1. Fm3̄m YP (100)/P4̄m2 Ga₂AsP (001) [zincblende (100)]: r²SCAN+rVV10 with HSE06 band edges (remark: this method failed a lab check: a barrier's change between two metals on one substrate) electron barrier 1.71 eV, hole barrier 0.05 eV
2. TbMoO₄F in P2₁/c: DFT-r2SCAN bulk over shear modulus 2.30, longitudinal sound speed 5.05 km/s, transverse sound speed 2.65 km/s, mean sound speed 2.97 km/s, Debye temperature 366 K, minimum lattice thermal conductivity 0.99 W/(m K)
3. TiIrPtZn intermetallic in I4̄m2: PBEsol + SOC superconducting temperature at other mu star (0.10) 0.00 K, superconducting temperature at other mu star (0.16) 0.00 K
4. amorphous Zn₀.₅₅Ga₀.₂₈Zr₀.₁₇O₁.₃₁: r²SCAN+rVV10 (remark: a learned potential made the glass) density 5.43 g/cm³
5. Na₂PdP₂O₇ in C2/c, sodium-on-palladium antisite defect (Na_Pd), at the allowed chemical potentials that minimize its formation energy: r²SCAN with HSE06 band edges (remark: further charges may be stable) formation energy with Fermi level in mid gap 0.63 eV
6. GaAl2Sb3 in Cc: HSE06 + SOC undoped Seebeck coefficient (best conducting, 900 K) -254 μV/K, undoped Seebeck coefficient (second, 900 K) -93 μV/K, undoped Seebeck coefficient (third, 900 K) -107 μV/K
7. yttrium magnesium cobalt oxide (Y₂MgCoO₆) in P2₁/c: r²SCAN+U bulk over shear modulus 2.29, longitudinal sound speed 7.16 km/s, transverse sound speed 3.76 km/s, mean sound speed 4.21 km/s, Debye temperature 568 K, minimum lattice thermal conductivity 1.7 W/(m K)
8. sodium thallium silver chloride (Na₃Tl₃AgCl₈) in C2/m: r²SCAN+rVV10 sizes of spin moments (with spin-orbit coupling, Ag) 0.39 μB
9. C₆H₇K₂NO₉S in P1̄: r²SCAN+rVV10 hydrostatic bulk modulus 21.2 GPa
10. CoPd intermetallic, film with its surfaces parallel to the (0001) planes, t_film ≈ 8 Å, surface ∥ parent {111}_cubic, outermost Pd → Ag: PBEsol+DMFT largest lasting moment of a d shell in the paramagnet 1.095 μB, largest instantaneous moment of a d shell 1.701 μB, mass enhancement of the quasiparticles 3.017
11. Ba₂Pd₃PtTl₂In₂ in Pm: DFT-r2SCAN density 9.38 g/cm³, energy above competing phases 44 meV/atom, cohesive energy 3.70 eV/atom, states at Fermi level 0.58 per eV per atom
12. samarium rhodium carbide (SmRh₃C) in Pm3̄m: DFT-r2SCAN mean Bader charge (Sm) 1.58 e, mean Bader charge (Rh) -0.26 e, mean Bader charge (C) -0.80 e
13. scandium iron silicide (ScFeSi₂) in Cmce: DFT-r2SCAN shear modulus 100 GPa, Young's modulus 242 GPa, Poisson ratio 0.21, density 4.63 g/cm³, hydrostatic bulk modulus 136 GPa, universal anisotropy index 0.14 [experimental value: density 4.52 g/cm³ (X-ray density, X-ray diffraction)]
14. β-AgVO3 in C2/m: r²SCAN shifted to the HSE06 gap onset of direct absorption at 1 per μm 3.42 eV, calculated onset above band gap 0.10 eV, onset of direct absorption at 10 per μm 3.59 eV, direct absorption at 589 nm 0.00 per μm, efficiency of an ideal solar cell 0.5 μm thick by direct absorption 1.6 %
15. Nb₃Sb₂Te₅ in I4̄3m: DFT-r2SCAN powder d 9.57 pm/V, largest d with pump and harmonic polarised alike 13.1 pm/V, refractive index 4.648, Miller ratio 0.001 pm/V
16. C14H10Br2N2 in P21/c: r²SCAN+rVV10 nearest neighbours (C–H) 1.08 Å, nearest neighbours (C–N) 1.29 Å, nearest neighbours (C–C) 1.38 Å, nearest neighbours (C–Br) 1.91 Å